* triclinic Fe2NbO24P6V3 (P1): r²SCAN+U μ_0M 0.052 T
* cubic IrMnVZn (F-43m): r²SCAN μ_0M 0.48 T, spin polarization at the Fermi level -25 %
* hexagonal In3PtRhTi3 (P-6): r²SCAN μ_0M 0.003 T, spin polarization at the Fermi level -3 %
* trigonal Mn2PtTe6 (P-31m): r²SCAN+rVV10 μ_0M 0.32 T, spin polarization at the Fermi level 65 %
* orthorhombic AlMnRb2Se4 (Fddd): r²SCAN+rVV10 μ_0M 0.19 T, spin polarization at the Fermi level 100 %
* monoclinic Br6Cu2Mn (C2/c): r²SCAN+U+rVV10 μ_0M 0.15 T
* tetragonal CuGa2Mn (P4/mmm): r²SCAN μ_0M 0.66 T, spin polarization at the Fermi level -15 %
* CrFe2Ni9 (P4/mmm): r²SCAN μ_0M 1.33 T, spin polarization at the Fermi level 13 %
* monoclinic Br6CaCe2 (C2/m): r²SCAN+rVV10 μ_0M 0.16 T
* trigonal Cl6CsLiV (P312): r²SCAN+U+rVV10 μ_0M 0.044 T
* monoclinic Br6CsTl2U (P2_1/c): r²SCAN+U μ_0M 0.085 T
* orthorhombic AmI3 (Cmcm): r²SCAN+rVV10 μ_0M 0.47 T, spin polarization at the Fermi level 96 %
* trigonal AlF6NaRb (P312): r²SCAN μ_0M 0.075 T, spin polarization at the Fermi level -100 %
* monoclinic C10H10Cl2CoN2O2 (C2/c): r²SCAN+rVV10 μ_0M 0.12 T
* monoclinic Br6Ce2Li (C2/m): r²SCAN+rVV10 μ_0M 0.13 T
* trigonal IrKO6Pd (P312): r²SCAN μ_0M 0.17 T, spin polarization at the Fermi level 100 %
* Mn2F7 (C2/m): r²SCAN+U μ_0M 0.68 T
* K2CoV2O7 (P-421m): r²SCAN+U μ_0M 0.18 T
* tetragonal FeMnZn6 (P4/mmm): r²SCAN μ_0M 0.61 T, spin polarization at the Fermi level -26 %
* Mn2Ni3Pd3 (Pmmm): r²SCAN μ_0M 1.21 T, spin polarization at the Fermi level -50 %
* monoclinic BaF7MgV (P2_1/c): r²SCAN+U μ_0M 0.18 T
* cubic Cr4CuGaSe8 (F-43m): r²SCAN μ_0M 0.48 T
* orthorhombic Ni2Sc5Y2 (Cmce): r²SCAN μ_0M 0.12 T, spin polarization at the Fermi level 6 %
* monoclinic GeSn2Y4 (C2/m): r²SCAN μ_0M 0.10 T, spin polarization at the Fermi level 10 %